ordered NiBr0.5Cl1.5 [No. 1], ordered, space group P1, 50% unlike pairs
functional: r2SCAN+rVV10
V/N: 20.9 Å³/atom

Y2Se [No. 164]
functional: r2SCAN+rVV10
reflectance (λ = 450 nm): 36 %
reflectance (λ = 550 nm): 37 %
reflectance (λ = 633 nm): 33 %
reflectance (λ = 650 nm): 33 %

WP4O13 [No. 2]
functional: r2SCAN+rVV10
shear modulus of elasticity: 27.1 GPa
Young's modulus of elasticity: 63.9 GPa
Poisson's ratio ν: 0.18
crystal density: 3.78 g/cm³
bulk modulus −V(∂P/∂V): 23.0 GPa
universal elastic anisotropy index: 4.2

In2WO6 [P212121], interstitial C
functional: the study of a defect (r2SCAN, against HSE06's band edges)
defect formation enthalpy at mid-gap EF under the growth conditions most favourable to the defect: -0.86 eV
interstitial E_f at EF = Eg/2 (elemental chemical potential): -0.86 eV

PbSnGeBr6 [No. 102]
functional: r2SCAN+rVV10
minimum Ge–Br interatomic distance: 2.79 Å
minimum Sn–Br interatomic distance: 2.95 Å
minimum Pb–Br interatomic distance: 3.00 Å

BaCoN [Pnma]
functional: r2SCAN meta-GGA
crystal density: 5.84 g/cm³
decomposition energy (negative if stable): 30 meV per atom
cohesion energy: 4.37 eV atom⁻¹

alpha-MgH2 [P42/mnm], (101) surface, ending in H over Mg, from the bulk band edges
functional: HSE06 hybrid DFT
surface electron affinity χ: 1.97 eV

Ni4IrGa5 [P4/mmm]
functional: r2SCAN meta-GGA
spectral width of the indefinite-permittivity range: 0.00 eV
absorptive part ε2 of the interband dielectric function averaged from 800 to 2500 nm: 17